DFT results

crystal, space group, theory, remark, result
InN5Sc2Y2, R-3m, DFT-PBEsol, -, "conventional cell volume (hexagonal axes, Z = 3) 380.9 Å³"
AgAl4Au, Cccm, DFT-PBEsol, -, unit cell volume (Z = 4) 412.4 Å³
Al4In4S3Se3Te2, P3m1, PBE+D3(BJ), -, cell volume 429.2 Å³; number of formula units Z 1
N3Sc4Sn, P3m1, DFT-PBE, -, unit-cell volume 114.1 Å³; number of formula units Z 1
Mn7Ti5, P-3m1, DFT-r2SCAN, -, volume of the unit cell 172.1 Å³; number of atoms in the cell 12; volume per atom 14.34 Å³
AsKTe3, Immm, MACE-MPA-0 (machine-learned potential), doubtful: it relaxed to a cell whose proportions differ from the given one's by over 8%, unit cell volume 731.4 Å³; number of formula units Z 4
Cd2Cl3Cs2I3, P-4m2, DFT-PBE, -, volume of the conventional unit cell (10 atoms) 373.8 Å³
CuHg8Se12Zn3, P1, r2SCAN+rVV10, -, conventional cell volume 630.0 Å³; number of atoms in the cell 24; volume per atom 26.25 Å³
O4SiSn, P-3m1, DFT-PBE, -, unit cell volume (12 atoms) 270.1 Å³
HgMgNa3O6Sb, C2, DFT-r2SCAN, -, conventional cell volume 289.9 Å³; number of formula units Z 2
NbPt2Se8Sn, P2/m, rVV10, -, volume of the conventional unit cell 285.8 Å³; number of atoms in the cell 12
CsSc3Te5, C2/m, r2SCAN+rVV10, -, unit-cell volume (Z = 4) 1182 Å³; volume per atom 32.82 Å³
Ta4Nb, R-3m, DFT-PBEsol, -, unit cell volume (hexagonal axes) 264.4 Å³; number of atoms in the cell 15
MoPb2, P6222, SevenNet-l3i5 (machine-learned potential), doubtful: it relaxed to a cell whose proportions differ from the given one's by over 8%, cell volume V 212.0 Å³; number of atoms in the cell 9
Ge3Pu, P4/mmm, DFT-PBEsol, -, unit cell volume (Z = 1) 72.65 Å³
GeC (germanium carbide), R3m, DFT-r2SCAN, -, conventional cell volume (hexagonal axes) 571.6 Å³; number of atoms in the cell 48; volume per atom 11.91 Å³